DFT results

Crystal  Symmetry  Method  Result
Ir3 Nb2 Ru3  P3̄m1  MACE-MPA-0 (machine-learned potential)  unit cell volume (16 atoms) 240.7 Å³; volume per atom 15.04 Å³
Se5 Te1 Ti3  P31m  HSE06+D3(BJ)  unit cell volume (Z = 1) 189.4 Å³; volume per atom 21.05 Å³